Simulation summary

| Compound | Space group | Theory | Result |
|---|---|---|---|
| tetragonal CaCuSeF | P4/nmm | r2SCAN | V_zz(Ca) 0.90 ×10²¹ V/m²; (V_xx − V_yy)/V_zz at the Ca site 0.00; absolute value of eQV_zz/h at the calcium nucleus 0.892 MHz; maximum calcium nuclear quadrupole resonance (NQR) frequency 0.191 MHz; V_zz(Cu) -0.49 ×10²¹ V/m²; (V_xx − V_yy)/V_zz at the Cu site 0.00 |
| Pt2InSe3 | P-3m1 | r2SCAN | V_zz(In) -5.56 ×10²¹ V/m²; (V_xx − V_yy)/V_zz at the In site 0.00; absolute value of eQV_zz/h at the indium nucleus 104 MHz; maximum indium nuclear quadrupole resonance (NQR) frequency 17.3 MHz; V_zz(Se) -7.64 ×10²¹ V/m²; (V_xx − V_yy)/V_zz at the Se site 0.56 |
| tetragonal Pd₄Cu₃Si | I4/mmm | r2SCAN | V_zz(Pd) 3.84 ×10²¹ V/m²; (V_xx − V_yy)/V_zz at the Pd site 0.59; absolute value of eQV_zz/h at the palladium nucleus 61.2 MHz; maximum palladium nuclear quadrupole resonance (NQR) frequency 17.3 MHz; V_zz(Si) 0.66 ×10²¹ V/m²; (V_xx − V_yy)/V_zz at the Si site 0.00 |
| C14H9BrN2 | P21 | r²SCAN+rVV10 | V_zz(Br) 74.8 ×10²¹ V/m²; (V_xx − V_yy)/V_zz at the Br site 0.09; absolute value of eQV_zz/h at the bromine nucleus 558 MHz; maximum bromine nuclear quadrupole resonance (NQR) frequency 280 MHz |
| LaYAu2Si2 | P-3m1 | r2SCAN | V_zz(Si) -1.18 ×10²¹ V/m²; (V_xx − V_yy)/V_zz at the Si site 0.00 |
| tetragonal Y₃Pd₁₂Cu | P4/mmm | r2SCAN | V_zz(Cu) -0.68 ×10²¹ V/m²; (V_xx − V_yy)/V_zz at the Cu site 0.00; absolute value of eQV_zz/h at the copper nucleus 3.60 MHz; maximum copper nuclear quadrupole resonance (NQR) frequency 1.80 MHz |
| A15 Nb3Ge | Pm-3n | r2SCAN | V_zz(Nb) 8.55 ×10²¹ V/m²; (V_xx − V_yy)/V_zz at the Nb site 0.00; absolute value of eQV_zz/h at the niobium nucleus 66.1 MHz; maximum niobium nuclear quadrupole resonance (NQR) frequency 11.0 MHz; V_zz(Ge) 0.00 ×10²¹ V/m² |
| triclinic Bi₂MgF₁₂ | P1̄ | r²SCAN+rVV10 | V_zz(Bi) 13.1 ×10²¹ V/m²; (V_xx − V_yy)/V_zz at the Bi site 0.36; absolute value of eQV_zz/h at the bismuth nucleus 134 MHz; maximum bismuth nuclear quadrupole resonance (NQR) frequency 22.1 MHz; V_zz(Mg) -0.34 ×10²¹ V/m²; (V_xx − V_yy)/V_zz at the Mg site 0.54 |
| monoclinic Cs₄FeO₄ | P2₁/c | r²SCAN+U | V_zz(Fe) 2.10 ×10²¹ V/m²; (V_xx − V_yy)/V_zz at the Fe site 0.43 |
| Ga-jadeite (NaGaSi₂O₆) | - | r2SCAN | V_zz(Na) 1.34 ×10²¹ V/m²; (V_xx − V_yy)/V_zz at the Na site 0.08; absolute value of eQV_zz/h at the sodium nucleus 3.37 MHz; maximum sodium nuclear quadrupole resonance (NQR) frequency 1.69 MHz; V_zz(Ga) -0.97 ×10²¹ V/m²; (V_xx − V_yy)/V_zz at the Ga site 0.14 |
| BaCo2B2 | I4/mmm | r2SCAN | V_zz(Ba) -27.4 ×10²¹ V/m²; (V_xx − V_yy)/V_zz at the Ba site 0.00; absolute value of eQV_zz/h at the barium nucleus 156 MHz; maximum barium nuclear quadrupole resonance (NQR) frequency 78.2 MHz; V_zz(Co) 2.01 ×10²¹ V/m²; (V_xx − V_yy)/V_zz at the Co site 0.00 |
| tetragonal Zr₃ZnAl₂ | P4/mmm | r2SCAN | V_zz(Zn) -3.63 ×10²¹ V/m²; (V_xx − V_yy)/V_zz at the Zn site 0.00; absolute value of eQV_zz/h at the zinc nucleus 10.7 MHz; maximum zinc nuclear quadrupole resonance (NQR) frequency 3.21 MHz; V_zz(Al) -2.64 ×10²¹ V/m²; (V_xx − V_yy)/V_zz at the Al site 0.00 |
| tetragonal WMn₃Pd₁₂ | P4/mmm | r2SCAN | V_zz(W) -0.80 ×10²¹ V/m²; (V_xx − V_yy)/V_zz at the W site 0.00 |
| cubic NaZn₁₃ | Fm3̄c | r2SCAN | V_zz(Na) 0.00 ×10²¹ V/m² |
| cubic BaZr₃O₄F₆ | Fm3̄m | r2SCAN | V_zz(Ba) 0.00 ×10²¹ V/m²; V_zz(Zr) 3.52 ×10²¹ V/m²; (V_xx − V_yy)/V_zz at the Zr site 0.00; absolute value of eQV_zz/h at the zirconium nucleus 15.0 MHz; maximum zirconium nuclear quadrupole resonance (NQR) frequency 4.50 MHz; V_zz(O) -1.22 ×10²¹ V/m² |
| cubic Cu₅Sn | F4̄3m | r2SCAN | V_zz(Sn) 0.00 ×10²¹ V/m² |
| cubic Mg₂Ni₂₁P₆ | Fm3̄m | r2SCAN | V_zz(Mg) 0.00 ×10²¹ V/m²; V_zz(P) 1.89 ×10²¹ V/m²; (V_xx − V_yy)/V_zz at the P site 0.00 |
| triclinic ZnAl₂Te₂Se₂ | P1 | r²SCAN+rVV10 | V_zz(Zn) 0.38 ×10²¹ V/m²; (V_xx − V_yy)/V_zz at the Zn site 0.44; absolute value of eQV_zz/h at the zinc nucleus 1.12 MHz; maximum zinc nuclear quadrupole resonance (NQR) frequency 0.326 MHz |
| orthorhombic Hf₅ZrIn₆ | Immm | r2SCAN | V_zz(Zr) 5.48 ×10²¹ V/m²; (V_xx − V_yy)/V_zz at the Zr site 0.00; absolute value of eQV_zz/h at the zirconium nucleus 23.3 MHz; maximum zirconium nuclear quadrupole resonance (NQR) frequency 6.99 MHz |
| tetragonal SrIrPdGaSn | P4/nmm | r2SCAN | V_zz(Sn) -12.1 ×10²¹ V/m²; (V_xx − V_yy)/V_zz at the Sn site 0.00 |
| orthorhombic Sc₃Zr₂Al | Cmmm | r2SCAN | V_zz(Zr) 2.27 ×10²¹ V/m²; (V_xx − V_yy)/V_zz at the Zr site 0.45; absolute value of eQV_zz/h at the zirconium nucleus 9.67 MHz; maximum zirconium nuclear quadrupole resonance (NQR) frequency 2.80 MHz; V_zz(Al) -0.63 ×10²¹ V/m²; (V_xx − V_yy)/V_zz at the Al site 0.89 |
| rhombohedral HfZr₃Al₈ | R3m | r2SCAN | V_zz(Hf) -0.48 ×10²¹ V/m²; (V_xx − V_yy)/V_zz at the Hf site 0.00; absolute value of eQV_zz/h at the hafnium nucleus 39.5 MHz; maximum hafnium nuclear quadrupole resonance (NQR) frequency 8.46 MHz |
| monoclinic K₂LiPaTe₄ | P2/m | r²SCAN+rVV10 | V_zz(Li) 0.01 ×10²¹ V/m²; (V_xx − V_yy)/V_zz at the Li site 0.27; absolute value of eQV_zz/h at the lithium nucleus 0.0094 MHz; maximum lithium nuclear quadrupole resonance (NQR) frequency 0.0048 MHz; V_zz(Pa) -23.0 ×10²¹ V/m²; (V_xx − V_yy)/V_zz at the Pa site 0.52 |
| WNi9Zn2 | P4/mmm | r2SCAN | V_zz(W) 1.77 ×10²¹ V/m²; (V_xx − V_yy)/V_zz at the W site 0.00; V_zz(Zn) 0.36 ×10²¹ V/m²; (V_xx − V_yy)/V_zz at the Zn site 0.00; absolute value of eQV_zz/h at the zinc nucleus 1.07 MHz; maximum zinc nuclear quadrupole resonance (NQR) frequency 0.320 MHz |